DFT results

Eu₅Cr₂O₁₂ (C2/m, No. 12), Mössbauer signal from 151Eu nuclei by r2SCAN -> site-averaged isomer shift δIS (rel. to EuF₃) 1.4 mm/s